First-principles data

crystal	symmetry	case	observed	functional	remark	heat of formation [eV atom⁻¹]
RhSc3O6	R3	-	-	r2SCAN+rVV10	-	-3.12
LaGdGe2Sn2	I-4m2	1 + 1 superlattice	-	MACE-MPA-0 (machine-learned potential)	-	-0.51
Zr2CBr2 MXene	-	-	-	rev-vdW-DF2	-	-1.34
3C-silicon carbide	F-43m	-	formation enthalpy = -65.3 kJ/mol (cubic, beta, 298.15 K)	r2SCAN	doubtful: it includes the strain energy of another functional's geometry	-0.36
BiTh2	P4/nmm	-	-	r2SCAN	-	-0.42
BaAg2CsTe4	I4mm	spin-paired calculation	-	r2SCAN+rVV10	-	-0.88
NBBF	C2	-	-	r2SCAN+rVV10	-	-3.01
sodium lanthanum sulfide	I41/amd	-	-	r2SCAN+rVV10	-	-2.13
As2SeS2	Cm	-	-	r2SCAN	-	-0.14
BiOF	Pnma	-	-	r2SCAN+rVV10	-	-2.00
LaPdBi	F-43m	-	-	PBE	-	-0.99
copper bismuth oxide	I4cm	-	-	r2SCAN	-	-1.07